Calculated properties

According to r2SCAN+rVV10 shifted to the HSE06 gap, Sr₃SbAs [No. 14] has a computed optical absorption onset relative to E_g of 0.26 eV, a direct absorption edge (α = 10 μm⁻¹) of 1.98 eV, an optical absorption coefficient for vertical transitions at a wavelength of 589 nm of 18 per μm and a limiting efficiency of a 0.5-micrometre-thick solar cell based on the direct absorption spectrum of 27.0 %. According to r2SCAN, ErScS₃ [No. 62] (600 K) has a cubic-to-harmonic force ratio in percent at classical thermal displacements of 23, a 100 × τ_4ph⁻¹/τ_total⁻¹ for heat-carrying modes of 23 and a Wigner coherence term as a percentage of total κ_L of 34. At the r2SCAN level, ordered Cs₀.₅Rb₀.₅AlF₄ [No. 148] shows an occupation n_2p per F atom of 5.7 and a barycentre of the filled part of the F 2p band referenced to the valence band edge E_v of -1.07 eV. At the r2SCAN+U level, LaY₃Mo₄O₁₄ [No. 2] shows a pressure coefficient of the band gap dE_g/dP of -9.2 meV/GPa, a computed band gap volume deformation potential of 1.77 eV, a computed direct-gap volume deformation potential a_V of 1.29 eV, a d ln M/d ln V of 0.16 and a hydrostatic bulk modulus of 192 GPa. At the r2SCAN level, Sc2Ni4Ga3 [Cmce] shows a magnetization M of 0.0 μB per atom. At the r2SCAN level, Ti₂NbSb₂ [No. 36] shows a volume of 20 Å³ per atom. According to r2SCAN, Yb₂Sn₂O₇ [No. 227] has a volume of 12 Å³ per atom. According to r2SCAN+rVV10, C₁₄H₁₄Cl₂N₄Zn [No. 4] has a pressure coefficient of the band gap dE_g/dP of -115 meV/GPa, a computed band gap volume deformation potential of 1.54 eV, a computed direct-gap volume deformation potential a_V of 1.56 eV and a hydrostatic bulk modulus of 13.5 GPa. According to r2SCAN+U+rVV10, KTiSnCl₆ [No. 15] has an energy above the convex hull of 34 meV per atom, a volumetric mass density of 2.65 g/cc and a spin-orbit-corrected formation energy per atom of -1.707 eV/atom. At the r2SCAN level, the (210) surface of rock-salt ScN [Fm-3m] (ending in ScN over ScN, from the bulk band edges) shows a VBM depth below vacuum of 3.7 eV. At the r2SCAN level, LaIrIn₂ [No. 63] shows an optical absorption per unit volume of a small spherical particle in water between 400 and 700 nm of 13 μm²/μm³ and an optical absorption per unit volume of a small spherical particle in water between 700 and 1350 nm of 5.9 μm²/μm³. At the r2SCAN with spin–orbit coupling level, Cs2SnS3 [C2/m] shows a valence-band spin-splitting energy of 0.00 meV, a coefficient α of the SOC-induced valence-band spin splitting of 0.00 eV Å, a conduction-band spin splitting of 0.00 meV and a CB spin-splitting coefficient α of 0.00 eV Å. According to HSE06, a random alloy of In1.792Sc0.208O3 [Ia-3] has a computed band gap of 3.0 eV. At the LDA level, Sc₂Se₃ [No. 148] shows a m_e* of 1.03 m_0. At the r2SCAN level, Mg2Hg3SSe4 [R3m] (remark: doubtful: the gap is so narrow that the bands may be inverted) shows a m_e* of 0.05 m_0. At the r2SCAN+rVV10 level, Ba₂InSbS₅ [No. 36] shows a hole effective mass along a of 0.53 m_0, a hole effective mass along the c axis of 0.81 m_0 and an effective hole mass parallel to b of 2.8 m_0. At the Meep, on r2SCAN with the gap of HSE06 level, NaPt₂S₃ [No. 166] shows a 193 nm extinction ratio as a wire-grid polarizer of 48.6 dB and a wire-grid transmission for the passed polarisation at 193 nm of 28 %. At the HSE06 level, a (010) slab of Ag₂MnCr₂S₆ [No. 12] (15.4 Å thick layer) shows a VBM depth below vacuum of 5.8 eV. According to r2SCAN, CuRhS2 [R3m] has a modulus of rigidity of 47.4 GPa, an elastic modulus of 126 GPa, a Poisson's ratio ν of 0.33, a volumetric mass density of 5.92 g/cc, a hydrostatic bulk modulus of 118 GPa and a Ranganathan–Ostoja-Starzewski anisotropy index of 0.15. According to HSE06 with spin–orbit coupling, free holes in chalcopyrite CuAlTe₂ has a maximum PF/τ at 300 K of 5.7 ×10¹⁰ W/(m K² s), a maximum PF/τ at 600 K of 19 ×10¹⁰ W/(m K² s) and a maximum PF/τ at 900 K of 37 ×10¹⁰ W/(m K² s). According to BEEF-vdW, TiPtS2Se2 [P-3m1] (at 6 GPa) has an electronic DOS in a window of about ±0.2 eV centered on the Fermi energy of 0.232 states/eV per atom. At the rev-vdW-DF2 level, TaW2S4Se2 [P3m1] (+2.25% biaxial strain in the (0001) plane) shows an electronic DOS in a window of about ±0.2 eV centered on the Fermi energy of 0.293 states/eV per atom, an energy relative to the unstrained structure of 14.33 meV per atom and a ⟨σ_∥⟩ (tension positive) of 5.171 GPa. According to r2SCAN+rVV10, Rb2PbTh2Te6 [C2/m] (at 300 K) has an a-axis lattice thermal conductivity of 1.2 W/m·K, a b-axis lattice thermal conductivity of 0.99 W/m·K and a lattice thermal conductivity along the c axis of 0.61 W/m·K. At the r2SCAN+rVV10 level, K₂UPu₂Se₆ [No. 12] shows a N_v at 300 K of 8.9e+19 cm⁻³, a splitting between the top valence band and the next same-spin band of 0.21 eV and a depth of the opposite-spin valence-band top below the VBM of 1.55 eV. According to r2SCAN, Ta2Nb5Fe [Pbam] has a magnitude of m_s(Ta) with SOC of 0.17 Bohr magnetons and a magnitude of m_s(Fe) with SOC of 2.02 Bohr magnetons. At the vdW-DF3-opt2 level, EuCdGeS₄ [No. 40] shows a ΔH_f of -1.0 eV/atom. According to r2SCAN, V₄Zn [No. 139] has a V_zz at the Zn nucleus of -1.60 ×10²¹ V/m², an asymmetry parameter η of the Zn EFG tensor of 0.02, a magnitude of the Zn quadrupole coupling constant of 4.71 MHz and a position of the highest-frequency peak in the zinc NQR spectrum of 1.41 MHz. According to r2SCAN with HSE06 band edges, V_O in SrLaGaO₄ [No. 107] (site 4b, x/a = 0, y/b = 0.5, z/c = 0.15) (remark: further charges may be stable) has a zero-phonon line (ZPL) for hole capture at q = +1 of 3.16 eV, a mean phonon energy ħω for hole capture at q = +1 of 50 meV and a luminescence band maximum for radiative capture of a hole by the defect with charge +1 of 2.09 eV. According to r2SCAN, V₃Rh [No. 71] has an imaginary part of the dielectric constant due to interband transitions at 3 eV of 26 and an imaginary part of the dielectric constant due to interband transitions at 5 eV of 10. According to r2SCAN, Ba₃Y₂F₁₂ [No. 127] has an average Bader charge of Ba of 1.75 e, an average Bader charge of Y of 2.37 e and an average Bader charge of F of -0.83 e. At the r2SCAN level, Ga₂Al₂AsBi₃ [No. 156] (remark: metallic, and in good metals electrons carry most of the heat; the lattice part leaves out scattering by electrons, so may be too high) shows a lowest optical-branch frequency at the BZ center (negative for an imaginary mode) of 29.86 1/cm, a κ_l,avg (300 K) of 8.971 W/m·K, a phonon thermal conductivity κ_ph in the plane normal to c at 300 K of 9.564 W/m·K and a mean κ_lat of the monoisotopic crystal at T = 300 K of 8.999 W/m·K. According to r2SCAN, ordered BaGe₀.₅Si₀.₅ [No. 38] has an unscreened Drude ħω_p of 1.77 eV, a lowest principal unscreened plasma frequency of 1.26 eV, a first (lowest) plasmon energy of 10.65 eV, an opaque-surface solar absorptance α_sol of 61 %, a luminous transmittance T_lum for a 10 nm thin film of 31 % and a hyperbolic spectral bandwidth Δ(ħω) of 0.00 eV.